DFT results

| Crystal | Symmetry | Case | Method | Result |
|---|---|---|---|---|
| chalcopyrite CuBS<sub>2</sub> | - | Se atom occupying a Cu lattice site, 1-in-8 replacement | r²SCAN | substitution energy 4.1 eV |
| thallium lead hafnium sulfide Tl<sub>2</sub>PbHfS<sub>4</sub> | C2/c, monoclinic | - | r2SCAN+rVV10 and r2SCAN | electron Fröhlich coupling constant 1.03; polaron binding energy for electrons 29 meV; e⁻ polaron eff. mass 0.37 m0; hole Fröhlich parameter α<sub>h</sub> 1.16; hole-polaron binding energy E<sub>b</sub> 33 meV; polaronic hole mass 0.48 m0 |